## Fe₇₂B₂₀Co₈ amorphous alloy
DFT (r2SCAN) results
remark: a learned potential made the glass
harmonic heat capacity at 100 K: 0.232 kJ/(kg K)
harmonic heat capacity at 150 K: 0.332 kJ/(kg K)
harmonic heat capacity at 200 K: 0.392 kJ/(kg K)
harmonic heat capacity at 250 K: 0.430 kJ/(kg K)
harmonic heat capacity at 300 K: 0.455 kJ/(kg K)
harmonic heat capacity at 400 K: 0.484 kJ/(kg K)

## CuAlTe2 (I-42d), Eu on Cu's site, in the growth that favours it most
r2SCAN+rVV10 with HSE06 band edges results
remark: further charges may be stable
formation energy E_f of the defect with charge +2 for a Fermi level at the top of the valence band: 1.93 eV
formation energy E_f of the defect with charge +1 for a Fermi level at the top of the valence band: 1.53 eV
formation energy E_f of the defect with charge 0 for a Fermi level at the top of the valence band: 3.33 eV

## orthorhombic SnMn₂Ti₂ (Cmmm)
DFT (r2SCAN) results
optical absorption per unit volume of a small spherical particle in water between 400 and 700 nm: 14 μm²/μm³
optical absorption per unit volume of a small spherical particle in water between 700 and 1350 nm: 5.4 μm²/μm³

## tetragonal ZnBaAsF (P4/nmm), antisite F on the As sublattice (F_As)
r2SCAN with HSE06 band edges results
remark: further charges may be stable
(+2/0) charge transition level above the VBM: 0.49 eV
(+2/0) charge transition level below the CBM: 0.51 eV

## trigonal TaHfBiO₆ (P3̄1c)
DFT (r2SCAN) results
effective LO phonon energy ħω_LO: 63 meV

## orthorhombic CuNi₄Fe (Pmmm)
DFT (r2SCAN) results
(ρλ)_max (worst transport axis): 11.5 ×10⁻¹⁶ Ω m²
spin polarisation of the current: 67 %

## monoclinic InAlB₂PAs₃ (Cm)
MACE-MPA-0+D3(BJ) (machine-learned potential) results
V/N: 18.4 A^3/atom

## orthorhombic C₂H₂O₄Pb (P2₁2₁2₁)
r2SCAN and r2SCAN+rVV10 results
total (electronic + ionic) dielectric constant: 14.9

## orthorhombic Ni₄Fe (Immm), +3% (100) biaxial strain, out-of-plane dimension fixed
DFT (r2SCAN) results
remark: without LO-TO splitting
highest Γ-point phonon frequency: 241 cm^-1

## Y2Ru3Al (P63/mmc)
r2SCAN+SOC results
spin part of the magnetisation: 0.23 T

## tetragonal AlKTe₂ (I4/mcm), absolute temperature 600 K
r2SCAN+rVV10 results
a-axis lattice thermal conductivity: 0.60 W/m·K
phonon thermal conductivity along b: 0.60 W/m·K
lattice part of the thermal conductivity along c: 2.1 W/m·K

## Ta3Zr2CN4 (P3m1)
SevenNet-l3i5 (machine-learned potential) results
remark: without LO-TO splitting
highest Γ-point phonon frequency: 704 cm^-1

## monoclinic Sn₃Ge₇C₂ (Cm)
TPSS results
remark: doubtful: it includes the strain energy of another functional's geometry
heat of formation: 0.40 eV per atom

## YMgNiCu (F-43m)
DFT (r2SCAN) results
Bader volume averaged over Y sites: 15.2 Å³
Bader volume averaged over Mg sites: 6.4 Å³
Bader volume averaged over Ni sites: 24.5 Å³
Bader volume averaged over Cu sites: 23.5 Å³

## EuNi2SiP (I4mm)
DFT (r2SCAN) results
V/N: 15.0 A^3/atom

## tetragonal NiCaBN (P4/nmm)
DFT (r2SCAN) results
average Bader charge of Ca: 1.48 e
average Bader charge of Ni: -0.13 e
average Bader charge of B: 0.73 e
average Bader charge of N: -2.08 e

## orthorhombic PtGe₂ (Pnnm), absolute temperature 600 K
DFT (r2SCAN) results
median group velocity vg of the heat carriers in the most thermally resistive direction: 1.5 km s⁻¹
median τph (heat carriers, lowest-κ direction): 5.1 ps

## Fm-3m PrH2(111) on I41/amd HfSiO4(100)
r2SCAN+rVV10 results
shortest film–substrate distance: 1.93 Å
dipole-induced potential shift at the interface: -0.15 eV

## Sc4Ru3Si (P4/mmm)
DFT (r2SCAN) results
bulk modulus B: 137 GPa

## orthorhombic Y₂TlLiS₄ (Cmcm)
DFT (r2SCAN) results
heat of formation: -1.90 eV per atom

## monoclinic MnBa₂O₃ (C2/c), absolute temperature 300 K
r2SCAN+U results
a-axis lattice thermal conductivity: 1.7 W/m·K
phonon thermal conductivity along b: 1.9 W/m·K
lattice part of the thermal conductivity along c: 2.1 W/m·K

## D024 Pt₃Zr (P6₃/mmc)
DFT (r2SCAN) results
CIE 1976 lightness: 79
a* value: 2
CIELAB b*: -2
CIE 1976 a,b chroma: 3

## orthorhombic perovskite ZrCaO₃, (001) facet, outermost layer 2 O, subsurface O
DFT (r2SCAN) results
displacement of surface oxygen atoms away from the middle of the slab: -0.28 Å

## Ta2WZn (P4/mmm)
N12 results
DOS within ~0.4 eV of EF: 0.502 states/eV per atom

## monoclinic C₆H₅O₄N₃ (P2₁/c)
hybrid DFT (HSE06) results
calculated direct gap Eg^dir: 2.76 eV

## tetragonal Sn₈AuAgIr₂ (I4/mmm), strained +4.5% in shear between [001] and [100]
DFT (r2SCAN) results
lowest q = 0 optical phonon frequency ν_opt (minus sign if imaginary): 53.85 cm^-1

## cubic Mn₃CaTl₄F₁₂ (Im3̄m)
r2SCAN+U results
heat of formation: -2.75 eV per atom

## triclinic AlB₁₂H₁₂ (P1̄)
r2SCAN+rVV10 results
calculated Eg: 1.71 eV

## NaCl-type LiBr
DFT (PBEsol) results
elastic stiffness coefficient c33: 52.3 GPa
elastic stiffness coefficient c44: 19.8 GPa
elastic stiffness coefficient c66: 19.8 GPa
expt.: C44 = 19.1 GPa (rock salt, single crystal)

## 4H-SiC, Li-for-C substitution (Li_C), 2a position with (x, y, z) = (0, 0, 0.19)
hybrid DFT (HSE06) results
remark: further charges may be stable
photoluminescence linewidth at 300 K for recombination of a conduction-band electron with the defect in charge state +2: 0.46 eV

## orthorhombic CoSc₃Sb₂ (Pnma)
DFT (r2SCAN) results
heat of formation: -0.81 eV per atom

## BAsO3 (P21/c)
r2SCAN+rVV10 results
mean force-constant self-term for B: 615 N/m
mean force-constant self-term for As: 379 N/m
mean force-constant self-term for O: 346 N/m